We ran r2SCAN+D3(BJ) on InGa3TeSe2S (Pm) and found that its cell volume V is 423.6 Å³ and its number of formula units Z is 2.
We ran r2SCAN+SOC on La3Sb2S (P-3m1) and found that its cell volume (Z = 1) is 191.2 Å³.
We ran r2SCAN+rVV10 on beta-stannous selenide (Cmcm) and found that its cell volume is 211.5 Å³ and its number of atoms in the cell is 8.
We ran r2SCAN+rVV10 on ordered RbI0.5Br0.5 (R-3m) and found that its unit cell volume (hexagonal axes) is 530.4 Å³, its number of atoms in the cell is 12 and its volume per atom is 44.20 Å³.
When CdHgO2 (P4/mmm) is calculated with PET-OMAD-S (machine-learned potential), the conventional cell volume is 54.17 Å³ and the number of formula units Z is 1.
When RbNa2Sc3Te6 (Cm) is calculated with PBEsol, the unit-cell volume (24 atoms) is 724.5 Å³.
When PbGe2SiSe5 (Cm) is calculated with MACE-MPA-0 (machine-learned potential), the unit cell volume is 464.7 Å³ and the number of formula units Z is 2.
When BaAsBS4 (C2/m) is calculated with SevenNet-0 (machine-learned potential), the conventional cell volume is 731.9 Å³, the number of atoms in the cell is 28 and the volume per atom is 26.14 Å³.